We ran r2SCAN+rVV10 on PbTe2 in Pa-3, #205 and found that its phonon contribution to the entropy (T = 50 K) is 47.1 J/(mol K), its phonon contribution to the entropy (T = 100 K) is 88.5 J/(mol K), its phonon contribution to the entropy (T = 200 K) is 136.8 J/(mol K), its phonon contribution to the entropy (T = 298 K) is 166.2 J/(mol K), its phonon contribution to the entropy (T = 600 K) is 218.1 J/(mol K) and its phonon contribution to the entropy (T = 1000 K) is 256.2 J/(mol K).